Computed values

monoclinic GaP3O9 in P2_1/c, No. 14, for T = 600 K / DFT (r2SCAN) / ω at 50% κph accumulation 69 cm-1
monoclinic Mg2MnN2 in C2/m, No. 12, for T = 300 K / DFT (r2SCAN) / ω at 50% κph accumulation 83 cm-1 / ω at 90% κph accumulation 238 cm-1
orthorhombic ordered Mg0.5Zn0.5O in Pna2_1, No. 33, for T = 600 K / DFT (r2SCAN) / ω at 50% κph accumulation 70 cm-1 / ω at 90% κph accumulation 168 cm-1
Ta3Sb(PO4)6 in R3, at 300 K / DFT (r2SCAN) / ω at 50% κph accumulation 40 cm-1
monoclinic BaCaCuO3 in C2/m, No. 12, for T = 600 K / DFT (r2SCAN) / ω at 50% κph accumulation 62 cm-1 / ω at 90% κph accumulation 269 cm-1
trigonal V5S6 in P-31c, No. 163, for T = 300 K / DFT (r2SCAN) / ω at 50% κph accumulation 75 cm-1 / ω at 90% κph accumulation 152 cm-1
monoclinic Na2MnCr2Se6 in C2/m, No. 12, for T = 600 K / DFT (r2SCAN) / ω at 50% κph accumulation 63 cm-1 / ω at 90% κph accumulation 139 cm-1
O3-NaRhO2, for T = 600 K / DFT (r2SCAN) / ω at 50% κph accumulation 135 cm-1 / ω at 90% κph accumulation 217 cm-1
monoclinic Cu8O7 in Cm, No. 8, for T = 600 K / DFT (r2SCAN) / ω at 50% κph accumulation 56 cm-1 / ω at 90% κph accumulation 142 cm-1
rhombohedral InBS2 in R-3m, No. 166, for T = 300 K / DFT (r2SCAN) / ω at 50% κph accumulation 172 cm-1 / ω at 90% κph accumulation 323 cm-1
monoclinic Ni2P5O15 in P2/c, No. 13, for T = 300 K / r2SCAN+U / ω at 50% κph accumulation 62 cm-1 / ω at 90% κph accumulation 177 cm-1
rhombohedral Bi3Se4 in R-3m, No. 166, for T = 300 K / r2SCAN+rVV10 / ω at 50% κph accumulation 29 cm-1 / ω at 90% κph accumulation 89 cm-1
hexagonal Li3Sr2C6O6N6F in P6_3/m, No. 176, for T = 600 K / DFT (r2SCAN) / ω at 50% κph accumulation 73 cm-1 / ω at 90% κph accumulation 365 cm-1
monoclinic BiAuO2 in P2_1/m, No. 11, for T = 600 K / r2SCAN+rVV10 / ω at 50% κph accumulation 35 cm-1 / ω at 90% κph accumulation 157 cm-1
K2Ni3S4 in Fddd, at 300 K / DFT (r2SCAN) / ω at 50% κph accumulation 62 cm-1 / ω at 90% κph accumulation 169 cm-1
Rb2SrP2O6 in C2/m, at 300 K / DFT (r2SCAN) / ω at 50% κph accumulation 70 cm-1 / ω at 90% κph accumulation 516 cm-1
clinopyroxene ZnSiO3 in C2/c, at 600 K / DFT (r2SCAN) / ω at 50% κph accumulation 135 cm-1 / ω at 90% κph accumulation 744 cm-1
orthorhombic Ba3MgSi2 in Ibam, No. 72, for T = 300 K / DFT (r2SCAN) / ω at 50% κph accumulation 33 cm-1 / ω at 90% κph accumulation 77 cm-1
monoclinic CrSbS4 in C2/m, No. 12, for T = 600 K / r2SCAN+rVV10 / ω at 50% κph accumulation 68 cm-1 / ω at 90% κph accumulation 148 cm-1
rhombohedral Sr6ScAl(BO3)6 in R-3, No. 148, for T = 300 K / DFT (r2SCAN) / ω at 50% κph accumulation 62 cm-1 / ω at 90% κph accumulation 160 cm-1
monoclinic Cu2HfTe2Se in C2/m, No. 12, for T = 300 K / DFT (r2SCAN) / ω at 50% κph accumulation 27 cm-1 / ω at 90% κph accumulation 62 cm-1
Heusler Co2FeGe in Fm-3m, No. 225, for T = 300 K / DFT (r2SCAN) / ω at 50% κph accumulation 166 cm-1 / ω at 90% κph accumulation 237 cm-1
Ba2GaSnP in P21/m, at 300 K / r2SCAN+rVV10 / ω at 50% κph accumulation 39 cm-1 / ω at 90% κph accumulation 79 cm-1
monoclinic Sr2HfSnO6 in P2_1/c, No. 14, for T = 300 K / DFT (r2SCAN) / ω at 50% κph accumulation 66 cm-1 / ω at 90% κph accumulation 250 cm-1
Sr2P2Se6 in P21/c, at 300 K / r2SCAN+rVV10 / ω at 50% κph accumulation 30 cm-1 / ω at 90% κph accumulation 82 cm-1
Sm2(CN2)3 in C2/m, at 600 K / DFT (r2SCAN) / ω at 50% κph accumulation 66 cm-1
TiTaC2 in P4/mmm, at 300 K / DFT (r2SCAN) / ω at 50% κph accumulation 100 cm-1 / ω at 90% κph accumulation 206 cm-1
CdS in P42/mnm, at 300 K / r2SCAN+rVV10 / ω at 50% κph accumulation 37 cm-1 / ω at 90% κph accumulation 117 cm-1
monoclinic CuMgCoF6 in C2/c, No. 15, for T = 600 K / r2SCAN+U / ω at 50% κph accumulation 77 cm-1 / ω at 90% κph accumulation 243 cm-1